Compound; Symmetry; Method; Result
trigonal BaMg2P2; P-3m1; PBE+D3(BJ); unit cell volume (Z = 1) 121.8 Å³
Nb5Ga2Al15; Cmmm; r²SCAN; unit-cell volume (44 atoms) 696.1 Å³
tetragonal Ca4ZnO5; I4/mmm; MACE-MPA-0 (machine-learned potential); unit cell volume (20 atoms) 267.9 Å³
zircon ScVO4; -; DFT-LDA; volume of the unit cell (24 atoms) 267.9 Å³
orthorhombic ThReB4; Cmmm; PET-MAD-S 1.6 (machine-learned potential); unit-cell volume (Z = 4) 261.5 Å³
FeCr3O6; R3; r²SCAN+U; "unit cell volume (hexagonal axes) 295.2 Å³; number of atoms in the cell 30"
hexagonal Ga2TeSe; P-6m2; PET-OMat-S+D3(BJ) (machine-learned potential); "unit-cell volume 217.3 Å³; number of atoms in the cell 8; volume per atom 27.17 Å³"
triclinic Ag2HgGeTe2Se2; P1; GGA-PBEsol; "unit cell volume (Z = 1) 226.7 Å³; volume per atom 28.34 Å³"
orthorhombic Ti3SnO8; Cmmm; r²SCAN+U; "volume of the unit cell 260.6 Å³; number of formula units Z 2; volume per atom 10.86 Å³"
GaInP2; Pm; GGA-PBEsol; "cell volume V 362.3 Å³; number of formula units Z 4"
monoclinic AuF5; C2/c; r²SCAN+rVV10; "cell volume (24 atoms) 301.4 Å³; volume per atom 12.56 Å³"
trigonal GaB5N5P; P3m1; r²SCAN+D3(BJ); "cell volume 121.0 Å³; number of formula units Z 1"